DFT results

[r2SCAN+rVV10] trigonal MgS6Ti3 [P-3m1]: enthalpy of formation = -1.53 eV atom⁻¹
[r²SCAN] tetragonal AgMnPt6 [P4/mmm]: principal component of the electric field gradient at the manganese site = -0.65 ×10²¹ V/m², η of the EFG at Mn = 0.00, size of the Mn NMR quadrupolar coupling C_Q = 5.18 MHz, highest Mn NQR frequency = 1.55 MHz, principal component of the electric field gradient at the silver site = 1.11 ×10²¹ V/m², η of the EFG at Ag = 0.00
[r²SCAN] Rh2IrGa4 [Cmmm]: ε′(633 nm) = 4.5, imaginary part of the dielectric function at 633 nm = 17
[HSE06] MgFeAlO4 [P4122], (110) surface, ending in half a plane of Mg over FeAlO3, from the bulk band edges: surface EA = 3.30 eV
[r²SCAN] orthorhombic MnMoTa2 [Pmma]: DOS(E_F) = 0.62 per eV per atom
[r2SCAN+rVV10 and r2SCAN] orthorhombic BaCu2SnSe4 (BCTSe) [Ama2]: largest thickness-shear coupling k² = 0.8 %, highest transverse thin-film piezoelectric coefficient e_31,f = 0.34 C m⁻², (e_31,f²/ε)_max = 1.0 GPa
[r2SCAN+rVV10] trigonal Ac2GeI2 [P-3m1]: principal component of the electric field gradient at the iodine site = -0.39 ×10²¹ V/m², η of the EFG at I = 0.00, size of the I NMR quadrupolar coupling C_Q = 6.56 MHz, highest I NQR frequency = 1.97 MHz
[HSE06] rhombohedral In7Te10 [R32], +1.5% biaxial strain in the (0001) plane: theoretical direct band gap = 1.743 eV
[r2SCAN+rVV10] PtSi (011) on InGaN2 (110) [wurtzite (10-10)]: shortest interatomic distance across the interface = 1.76 Å, interface dipole barrier = 0.96 eV
[PBEsol+DMFT] NbB [P21/m]: largest screened d-shell local moment in the paramagnetic phase = 0.000 μB, largest equal-time local magnetic moment of any d shell = 1.683 μB, quasiparticle mass enhancement 1/Z = 1.069
[r²SCAN] orthorhombic In9Ir4Sc11 [Cmmm]: nearest-neighbour bond length d(Sc–Ir) = 2.63 Å, nearest-neighbour bond length d(Ir–In) = 2.92 Å, nearest-neighbour bond length d(Sc–In) = 3.02 Å
[r²SCAN] La2PuS3 [P-3m1]: magnitude of the spin contribution to the plutonium magnetic moment in the presence of SOC = 4.82 μB, net spin magnetisation including spin-orbit coupling = 5.32 μB per formula unit
[HSE06] monoclinic O4VZr [C2/m]: theoretical E_g (direct) = 3.13 eV
[r2SCAN+U] monoclinic RbCu2(SO4)2(OH)·H2O [Cm]: magnetization M = 0.00 μ_B/atom
[r2SCAN+rVV10] two-layer AgGaP2Se6 slab (remark: this method failed a lab check: work of separation): interlayer separation energy = 0.262 J m-2
[r2SCAN shifted to the HSE06 gap] Cs2Al2As2O7 [Imm2]: direct optical absorption onset E_onset at 1 μm⁻¹ = 5.25 eV, theoretical offset of the absorption onset above the band gap = 0.40 eV, direct optical absorption onset E_onset at 10 μm⁻¹ = 5.61 eV, direct optical absorption coefficient α at λ = 589 nm = 0.00 per μm, maximum theoretical PV efficiency for a 0.5-micrometer-thick absorber (direct absorption only) = 0.0 %